Simulation summary

r2SCAN+SOC gives WRu<sub>3</sub> (P6<sub>3</sub>/mmc) a unit-cell volume of 112.4 Å³ and a number of atoms in the cell of 8.
HSE06 predicts that SrMgAuSi<sub>2</sub> (F222) has a cell volume (Z = 4) of 409.4 Å³.
PBE gives Hf<sub>10</sub>V<sub>3</sub>Ge (P6<sub>3</sub>/mmc) a cell volume V of 566.4 Å³ and a number of formula units Z of 2.
PET-OMAD-S+D3(BJ) (machine-learned potential) predicts that elemental sulfur (P3<sub>2</sub>21) has a volume of the conventional unit cell (9 atoms) of 187.2 Å³ and a volume per atom of 20.80 Å³.
SevenNet-l3i5 (machine-learned potential) gives Ca<sub>3</sub>ZrTi<sub>2</sub>O<sub>9</sub> (P-3m1) a unit-cell volume (15 atoms) of 191.7 Å³.
PBE gives rock-salt scandium(III) nitride (Fm-3m) a unit cell volume of 91.90 Å³ and a number of atoms in the cell of 8.
LDA predicts that zinc-blende gallium monoarsenide (F-43m) has a conventional cell volume (Z = 4) of 177.7 Å³.
r²SCAN gives Lu2Mg3O6 (Cmc21) a conventional cell volume of 486.6 Å³ and a number of atoms in the cell of 44.
PBEsol predicts that Tl<sub>3</sub>BrI<sub>2</sub> (P4/mmm) has a volume of the conventional unit cell (6 atoms) of 201.5 Å³.
r²SCAN gives Ba<sub>7</sub>Co<sub>6</sub>O<sub>19</sub> (C2/m) a unit cell volume (64 atoms) of 843.5 Å³.
LDA gives C12H10N2Te2 (P1) a unit-cell volume of 279.0 Å³ and a number of formula units Z of 1.
PBEsol predicts that As2MoP2W (Cm, No. 8) has a volume of the unit cell of 187.2 Å³, a number of formula units Z of 2 and a volume per atom of 15.60 Å³.